Computed values

Task: estimate the r2SCAN+rVV10 result for Cu2MnGaTe4 (space group I-42m).
Answer: vibrational Helmholtz free energy at 50 K 23 meV per atom, vibrational Helmholtz free energy at 100 K 17 meV per atom, vibrational Helmholtz free energy at 200 K -9 meV per atom, vibrational Helmholtz free energy at 298 K -46 meV per atom, vibrational Helmholtz free energy at 600 K -204 meV per atom and vibrational Helmholtz free energy at 1000 K -473 meV per atom

Q: What does r²SCAN give for Bi4(BO3)4(O2) (space group P-1)?
A: The number of 6s electrons per bismuth atom in filled states is 1.8, the occupied Bi 6s band center relative to the valence band maximum is -8.19 eV, the number of 6p electrons per bismuth atom in filled states is 1.3, the occupied Bi 6p band center relative to the valence band maximum is -3.77 eV, the number of 2p electrons per boron atom in filled states is 1.0 and the occupied B 2p band center relative to the valence band maximum is -4.46 eV.

Q: What does r²SCAN give for As4Ge2K3Rb (space group No. 8) (+2% uniaxial strain along [100]) (remark: doubtful)?
A: The static k value is 10.7.

Task: estimate the r²SCAN result for Ga5Rh6Ta (space group No. 65).
Answer: imaginary part of the interband dielectric function at 0.5 eV 25, imaginary part of the interband dielectric function at 0.75 eV 20, imaginary part of the interband dielectric function at 1 eV 26, imaginary part of the interband dielectric function at 1.25 eV 24, imaginary part of the interband dielectric function at 1.5 eV 18 and imaginary part of the interband dielectric function at 2 eV 17

Q: What does r2SCAN+rVV10 give for monolayer MoTe2 on TaN(100)?
A: The vertical distance between the monolayer and the surface is 2.882 angstrom, the WF of the contact is 3.084 eV and the VL shift on addition of the two-dimensional layer is 1.060 eV.

Task: estimate the r²SCAN result for AsFeHf (space group No. 62).
Answer: DOS at the Fermi level 0.39 per eV per atom

Task: estimate the Boltzmann equation in r2SCAN+rVV10, with S's mass set to 79 result for Mg4Te3S (space group P-4m2) (temperature: 300, mass of: S, mass: 79.0).
Answer: off-diagonal share of the phonon thermal conductivity at room temperature from r2SCAN Boltzmann transport with one atomic species assigned a different mass 0.72 %, relative weight of four-phonon processes in the scattering of heat-conducting phonons at room temperature after changing the mass of one atomic species (r2SCAN Boltzmann transport) 15.3 %, phonon MFP at 50% κ_L accumulation at room temperature from the r2SCAN BTE with the atomic mass of one element modified 79.3 nm, BTE-calculated LTC along the a axis at room temperature using r2SCAN with one element assigned a different mass 9.61 W/(m·K), b-axis lattice thermal conductivity at room temperature (BTE, r2SCAN) with the atomic mass of one element changed 9.61 W/(m·K) and phonon thermal conductivity in the c direction at room temperature from the BTE with r2SCAN force constants and one element assigned a different mass 7.05 W/(m·K)

Q: What does PBEsol+DMFT give for the (010) surface of Fe5Si (space group Cmmm) (5.9 Å film)?
A: The largest local d moment surviving at long times in the paramagnet is 2.156 μB and the maximum short-time (τ = 0) d-shell moment is 2.527 μB.

Task: estimate the r²SCAN result for CoMn2Zn (space group No. 136).
Answer: volume 12.9 Å3/atom

Task: estimate the r2SCAN+rVV10 result for AtPSe (space group No. 14).
Answer: number of 3p electrons per phosphorus atom in filled states 3.0, occupied P 3p band center relative to the valence band maximum -3.84 eV, number of 4p electrons per selenium atom in filled states 4.2, occupied Se 4p band center relative to the valence band maximum -2.94 eV, number of 6p electrons per astatine atom in filled states 5.0 and occupied At 6p band center relative to the valence band maximum -1.90 eV

Q: What does r²SCAN give for V4NiRh4 (space group I4/mmm)?
A: The number of 3d electrons per vanadium atom in filled states is 3.8, the occupied V 3d band centre relative to E_F is -2.13 eV, the number of 3d electrons per nickel atom in filled states is 8.8, the occupied Ni 3d band centre relative to E_F is -2.20 eV, the number of 4d electrons per rhodium atom in filled states is 8.2 and the occupied Rh 4d band centre relative to E_F is -3.49 eV.

Task: estimate the r2SCAN+U result for BiCaFeLaO6 (space group No. 7) (at 300 K).
Answer: cubic anharmonic force as a percentage of the harmonic force at classical thermal displacements 18, % of heat-carrying phonon scattering from 4ph processes 9 and percentage of κ_lat carried by phonon coherences 35

Task: estimate the r²SCAN result for MnNiRuZn (space group P4mm).
Answer: number of 3d electrons per zinc atom in filled states 10 and occupied Zn 3d band centre relative to E_F -7.21 eV

Task: estimate the r2SCANh result for HoMnO3 (space group P63cm).
Answer: K_0 179 GPa

Task: estimate the r2SCAN+rVV10 result for Se3SnSr (space group No. 62) (at 600 K).
Answer: lattice component of thermal conductivity (κ_l) 0.94 W/(m·K), lattice thermal conductivity κ_l in the absence of isotopic disorder 0.95 W/(m·K), κ_ph with boundary scattering for 100 nm grains 0.86 W/(m·K), lattice thermal diffusivity α_L 0.59 mm²/s, volumetric heat capacity at constant volume 1.59 MJ/(m³ K) and heat-capacity-weighted relative anharmonic linewidth (% of phonon frequency) 4.7

Task: estimate the r2SCAN+rVV10 result for Se7Sn3Te3Ti2 (space group No. 156).
Answer: mass per unit volume 5.775 g cm⁻³, mean nearest-neighbor separation 2.704 angstrom, length of lattice vector a 3.802 angstrom and mean distance between the tin site and the 6 closest atoms 2.773 angstrom

Task: estimate the r2SCAN shifted to the HSE06 gap result for Cu2O3 (space group Fdd2).
Answer: theoretical absorption onset energy minus bandgap 0.02 eV, threshold energy for direct absorption of 10 per micrometer 1.91 eV, direct absorption coefficient at 589 nm 15 per μm and ideal solar cell efficiency η (thickness L = 0.5 μm, direct absorption) 30.4 %

Q: What does r2SCAN+SOC give for conduction-band electrons in AgNdPb (space group No. 186) (remark: The undoped crystal's own electrons and holes change the coefficient by 10 μV/K or more up to 10²¹ per cm³ at 300 K, up to 10²¹ at 600 K and up to 10²¹ at 900 K, and the second set's often at heavier doping and lower temperature too. Those values hang on the overlap, and on giving electrons and holes the same relaxation time. r2SCAN can close a real gap. In the DFT code and without spin-orbit coupling, HSE06 gives these bands no gap)?
A: The maximum power factor divided by relaxation time at room temperature is 4.0 ×10¹⁰ W/(m K² s), the maximum power factor divided by relaxation time at 600 K is 12 ×10¹⁰ W/(m K² s) and the maximum power factor divided by relaxation time at 900 K is 18 ×10¹⁰ W/(m K² s).

Task: estimate the r²SCAN result for AgGe2S6Y (space group No. 15).
Answer: energy above the ground-state hull 56 meV per atom, cohesive energy 4.06 eV/atom and mass per unit volume 3.84 g cm⁻³

Q: What does r²SCAN give for Y2InGe2 (space group P4/mbm)?
A: The yttrium electric field gradient (V_zz) is 5.13 ×10²¹ V/m², the Y-site field-gradient asymmetry parameter is 0.35, the indium electric field gradient (V_zz) is -7.74 ×10²¹ V/m², the In-site field-gradient asymmetry parameter is 0.00, the modulus of the indium nuclear quadrupole coupling e²Qq/h is 144 MHz and the highest ν_NQR(In) is 24.1 MHz.

Q: What does r2SCAN+rVV10 give for the (21-30) surface of Ca2MgTe3 (space group P63/mmc)?
A: The γ_surf is 0.66 J/m^2.

Q: What does PBEsol give for Na2SbTe4Y (space group No. 10) (remark: doubtful)?
A: The static k value is 28.3.

Task: estimate the r2SCAN+rVV10 result for C8H19N3O2SSn2 (space group No. 2).
Answer: energy above the ground-state hull 192 meV per atom, cohesive energy 4.11 eV/atom, mass per unit volume 2.12 g cm⁻³ and heat of formation with spin-orbit effects included -0.221 eV/atom

Task: estimate the r2SCAN+U result for copper monoxide (space group No. 15).
Answer: energy of the lowest non-altermagnetic order relative to the lowest altermagnetic order -6.4 meV per magnetic atom